CdGa$_{2}$SiO$_{6}$ in P$\bar{3}$m1, neutral missing cadmium atom, 40-site supercell, all Δμ = 0 relative to the elemental phases by r²SCAN -> E$_{f}$ 4.58 eV
La$_{12}$Ni$_{6}$O$_{25}$ in C222, neutral missing oxygen atom, O-rich regime by r²SCAN -> E$_{f}$ 0.54 eV
Bi3SbS3Te3 in Cm, neutral Cu interstitial, 30-atom cell, from the pure elements by LDA (remark: doubtful: it includes the strain energy of another functional's geometry) -> E$_{f}$ 0.91 eV
TiRu$_{3}$O$_{8}$ in Immm, neutral missing oxygen atom, at (0, 0.31, 0), Wyckoff 4g, in the O-rich regime by r²SCAN -> E$_{f}$ 3.39 eV